Compound; Space group; Method; Result
orthorhombic Ca2GaSn; Amm2, orthorhombic; SevenNet-l3i5 (machine-learned potential); unit cell volume (Z = 2) 230.4 Å³
monoclinic BaO2S4Sr5; Cm, monoclinic; DFT (PBEsol); "cell volume V 571.3 Å³; number of formula units Z 2"